r²SCAN+rVV10 gives La6GeSe2S3 (space group C2/m) an elastic constant (C44) of 79.8 GPa, an elastic constant (C55) of 33.8 GPa, an elastic constant (C66) of 28.9 GPa, an elastic constant (C15) of 23.8 GPa, an elastic constant (C25) of -12.3 GPa and an elastic constant (C35) of -10.7 GPa.
r²SCAN predicts that Rh2PdSn4 (space group C2/m) has a permittivity at 633 nm (ε1) of -3.0 and a permittivity at 633 nm (ε2) of 20.
r²SCAN predicts that SbSiTe3 (space group R-3) has a Frohlich coupling (hole) of 0.89 and a Frohlich coupling (electron) of 0.34.
optB88-vdW predicts that Mg2Cd2Se3Te (space group Pm) has a mean electron effective mass of 0.12 m_e.